DFT results

| Formula | Symmetry | Case | Method | Remark | Result | measured |
|---|---|---|---|---|---|---|
| Ti4CO2 | Cmmm | (201) surface | r²SCAN | - | workfunction 3.02 eV | - |
| Rb2MnZr3O8 | R3m, No. 160 | - | r²SCAN+U | - | ΔHf -3.06 eV per atom | - |
| Au2Ga2Te3Se | C2, No. 5 | - | HSE06 | - | calculated Eg^dir 0.208 eV | - |
| NbV3Cr4 | P4/mmm, No. 123 | - | r²SCAN | - | intensity reflection coefficient at 450 nm 59 %; intensity reflection coefficient at 550 nm 55 %; intensity reflection coefficient at 633 nm 51 %; intensity reflection coefficient at 650 nm 51 % | - |
| Ba2CeUO6 | C2/m, No. 12 | - | r²SCAN+U shifted to the HSE06 gap | - | n∞ 1.96; high-frequency dielectric constant 3.84; 589 nm refractive index 1.99; optical birefringence (λ → ∞) 0.023; birefringence at a wavelength of 589 nm 0.024; Abbe number (νd) 37 | - |
| X1-neodymium monosilicate | - | absolute temperature 600 K | r²SCAN | - | frequency at which the normalised accumulated lattice thermal conductivity reaches 50% 52 cm⁻¹; frequency at which the normalised accumulated lattice thermal conductivity reaches 90% 199 cm⁻¹ | - |
| K3P6N11 | P4132, No. 213 | Cu_i defect | DD-RSH-CAM | - | (-/+) thermodynamic transition level above the valence band edge 5.41 eV | - |
| LaTh3N4 | Cmmm, No. 65 | - | r²SCAN | - | Th 5f electron count per atom (filled states) 0.6; occupied Th 5f band center relative to the Fermi level -2.54 eV; N 2p electron count per atom (filled states) 3.9; occupied N 2p band center relative to the Fermi level -3.40 eV | - |
| ScCrV2O6 | P1, No. 1 | - | r²SCAN+U | - | Pugh ratio (K/G) 2.31; longitudinal wave velocity 8.45 km s⁻¹; vt 4.42 km s⁻¹; average sound speed v_avg 4.95 km s⁻¹; Debye characteristic temperature 674 K; glass limit of κ_lat 2.0 W/(m·K) | - |
| SrNi(SeO4)2 | R-3, No. 148 | - | r²SCAN+U | - | stiffness coefficient c11 129 GPa; stiffness coefficient c12 47.0 GPa; stiffness coefficient c13 36.7 GPa; stiffness coefficient c33 74.5 GPa; stiffness coefficient c44 38.5 GPa; stiffness coefficient c14 12.4 GPa | - |
| TlAgMnI4 | I-4, No. 82 | - | HSE06 | - | calculated bandgap energy 3.58 eV | - |
| niobium monosulfide | P-6m2, No. 187 | - | r²SCAN | - | ΔHf -1.08 eV per atom | - |
| La3Pt3Bi4 | I-43d, No. 220 | - | r²SCAN+rVV10 | - | ΔHf -1.03 eV per atom | - |
| MnNi3 | P63/mmc, No. 194 | - | r²SCAN | - | net spin moment 1.42 μ_B/atom | MnNi3 (Pm-3m): saturation moment per atom = 1.015 μB (ordered, annealed 3 weeks at 470 C, extrapolated to infinite field and 0 K, specific magnetization) |
| Ca5NbO6 | C2/m, No. 12 | - | MS-PBEl | doubtful: a missing or small moment may come from starting with too little spin, or none | electronic DOS in a window of about ±0.4 eV centered on the Fermi energy 0.527 states/eV per atom | - |
| amorphous La0.9Zr0.1O0.94N0.4 on GaN | - | - | r²SCAN with hybrid band edges | a learned potential made the glass | ΔEv (GaN relative to La0.9Zr0.1O0.94N0.4) -0.625 eV | - |
| Sr2Ca2SbBiO | I4mm, No. 107 | +2% uniaxial deformation along [001], cell otherwise fixed | BLYP | - | calculated Eg^dir 1.092 eV | - |
| Mg3Ti2O7 | Cmc21, No. 36 | holes | HSE06 + SOC | - | thermoelectric power at 600 K and a carrier density of 1e+18 cm⁻³ 723 μV/K; thermoelectric power at 600 K and a carrier density of 1e+19 cm⁻³ 524 μV/K; thermoelectric power at 600 K and a carrier density of 1e+20 cm⁻³ 328 μV/K; thermoelectric power at 600 K and a carrier density of 1e+21 cm⁻³ 148 μV/K | - |
| BaSr2V2O8 | R3m, No. 160 | - | HSE06+BSE | - | binding energy of the lowest Q = 0 exciton 2.016 eV; photon energy of the first optically allowed exciton resonance 4.038 eV; n(589 nm) with excitonic effects 1.981 | - |
| Y3PtAl3Si2 | P-62m | (10-10) surface, 17.8 Å film | HSE06 | - | calculated bandgap energy 0.00 eV | - |
| amorphous As48Ga17Se35 | - | - | r²SCAN+rVV10 | a learned potential made the glass; the alloy has partly unmixed | harmonic specific heat at 500 K 0.324 J/g·K; harmonic specific heat at 600 K 0.326 J/g·K | - |
| EuOs2P2 | I4/mmm | - | PBEsol | - | majority-spin plasma energy 2.4 eV; EPC constant λ (majority spin) 0.13; Drude plasma energy ħω_p in the minority-spin channel 2.7 eV; minority-spin electronic density of states N_↓(EF) 0.19 per eV per atom; electron-phonon coupling strength in the minority spin channel 0.40 | - |
| YNi3Si | P4mm, No. 99 | - | r²SCAN | - | elastic shear modulus 62.2 GPa; E-modulus 163 GPa; Poisson's ratio 0.31; theoretical density 6.74 g cm⁻³; bulk modulus (K) 144 GPa; AU 0.51 | - |
| IrSbSe4 | P21/c, No. 14 | - | HSE06 | - | calculated bandgap energy 1.19 eV | - |